First-principles data

HfBr2I2 [Cmmm], same cell size and shape as PtBr2I2 by HSE06+D3(BJ) => theoretical minimum direct band gap 1.656 eV
PbSnS2 [Amm2], ε_biax = +2% in the (001) plane, all other strains zero by r2SCAN+rVV10 (remark: doubtful: the k-points may have missed a band edge, or a crossing of bands) => theoretical minimum direct band gap 1.463 eV